DFT results

With PBEsol, we obtain for GaAlNAs (Pmm2, No. 25) a volume of the unit cell (Z = 1) of 64.03 Å³.
With PBEsol, we obtain for HfGeN2 (P4/mmm, No. 123) a volume of the unit cell (Z = 3) of 137.5 Å³.